DFT results

Task: estimate the LDA result for Ge$_4$SSe$_2$Te (space group Pm, #6).
Answer: unit-cell volume (8 atoms) 178.7 Å³

Q: What does PBEsol give for LaIrBiO$_6$ (space group P312, #149)?
A: The conventional cell volume (Z = 1) is 131.2 Å³.

Q: What does HSE06 give for Ba$_2$IrBiO$_6$ (space group P$\bar{1}$, #2) (remark: doubtful)?
A: The unit-cell volume (Z = 1) is 152.0 Å³.

Task: estimate the PBEsol result for HgZn5S3Se3 (space group P3m1).
Answer: volume of the unit cell 260.8 Å³, number of atoms in the cell 12 and volume per atom 21.74 Å³

Q: What does PBEsol give for cubic double perovskite strontium zinc tungstate?
A: The unit cell volume is 497.8 Å³ and the number of formula units Z is 4.

Q: What does r2SCAN give for CrGa$_5$ (space group P$\bar{1}$, #2)?
A: The cell volume is 433.2 Å³ and the number of atoms in the cell is 24.

Q: What does PBE+U give for Ca2CrV2O9 (space group P21)?
A: The conventional cell volume (28 atoms) is 373.2 Å³.

Task: estimate the rVV10 result for In$_2$B$_4$N$_5$As (space group Cm, #8).
Answer: unit-cell volume 360.0 Å³ and number of formula units Z 2

Q: What does r²SCAN+rVV10 give for LaBe$_2$B$_3$O$_8$ (space group Cc, #9)?
A: The unit cell volume is 454.7 Å³ and the number of atoms in the cell is 56.

Task: estimate the LDA result for ω-zirconium (space group P6/mmm, #191).
Answer: unit cell volume 64.88 Å³, number of atoms in the cell 3 and volume per atom 21.63 Å³

Q: What does r2SCAN give for disodium trititanate (space group P2$_1$/m, #11)?
A: The unit cell volume (24 atoms) is 289.0 Å³.

Q: What does r2SCAN give for LaYNiPd (space group Amm2, #38)?
A: The volume of the unit cell is 181.5 Å³, the number of formula units Z is 2 and the volume per atom is 22.69 Å³.

Q: What does AM05 give for Al2GaF9 (space group P-3m1)?
A: The unit-cell volume is 148.1 Å³ and the number of formula units Z is 1.

Task: estimate the PBEsol+D3(BJ) result for dibismuth tritelluride (space group C2/m, #12).
Answer: volume of the unit cell (Z = 2) 323.1 Å³

Task: estimate the r²SCAN+U result for Li$_2$Cr$_3$SbO$_8$ (space group P6$_3$mc, #186).
Answer: unit-cell volume 282.5 Å³, number of formula units Z 2 and volume per atom 10.09 Å³

Task: estimate the MACE-MPA-0 (machine-learned potential) result for ScGaO$_3$ (space group R$\bar{3}$, #148).
Answer: cell volume V (hexagonal axes) 330.3 Å³ and number of formula units Z 6

Task: estimate the MACE-MPA-0 (machine-learned potential) result for Zr$_3$TiN$_4$O$_2$ (space group Amm2, #38).
Answer: unit-cell volume 344.4 Å³ and number of formula units Z 2

Q: What does HSE06 give for RuBC (space group Amm2, #38)?
A: The volume of the unit cell is 53.19 Å³, the number of atoms in the cell is 6 and the volume per atom is 8.865 Å³.

Task: estimate the r2SCAN result for WCr (space group Pm$\bar{3}$m, #221).
Answer: unit-cell volume 27.29 Å³ and number of atoms in the cell 2

Q: What does rVV10 give for Mo$_4$S$_5$Se$_3$ (space group Pm, #6)?
A: The unit-cell volume is 238.8 Å³ and the number of formula units Z is 1.

Task: estimate the r2SCAN result for Mg2Pd3Si (space group R-3m).
Answer: cell volume (hexagonal axes) 287.5 Å³ and number of formula units Z 3

Q: What does PBEsol give for BaLa$_2$Zr (space group P$\bar{6}$m2, #187)?
A: The unit cell volume (Z = 1) is 133.1 Å³.

Q: What does MACE-MPA-0 (machine-learned potential) give for Nb$_3$CN$_2$ (space group R32, #155)?
A: The unit cell volume (hexagonal axes, Z = 3) is 201.4 Å³.

Q: What does vdW-DF3-opt2 give for CsSrInBr$_6$ (space group P312, #149)?
A: The volume of the conventional unit cell is 365.9 Å³ and the number of atoms in the cell is 9.